DFT results

Compound & Space group & Theory & Remark & net magnetisation per formula unit [Bohr magnetons] \\
\hline
hexagonal CaLaGdCu$_6$ & P6/mmm & GGA-PBEsol & another spin order may be lower & 7.35 \\
KMgBO3 & P213 & r²SCAN & - & 0.00 \\
monoclinic Ga2S3 & Cc & r²SCAN+rVV10 & - & 0.00 \\
alpha-Ba$_2$ZrF$_8$ & - & r²SCAN & - & 0.00 \\
monoclinic Fe$_6$Ga$_2$Al & C2/m & GGA-PBEsol & - & 13.20 \\
Ir3DyB2 & P6/mmm, #191 & r²SCAN & 4f moments left out & 0.00 \\
cubic Rh$_2$CuGe & Fm-3m & r²SCAN & - & 0.00 \\
monoclinic NaCrGe$_2$S$_6$ & C2/c & GGA-PBE & - & 0.00 \\
triclinic RhAs$_4$ & P1 & r²SCAN+rVV10 & - & 0.00 \\
orthorhombic Ti$_2$V$_4$Co$_5$Ir & Imm2 & r²SCAN & another spin order may be lower & 9.78 \\
Fe(OH)3·H2O & Pc & r²SCAN+U+rVV10 & - & 0.00 \\
orthorhombic RhPS & Pca2$_1$ & HSE & - & 0.00 \\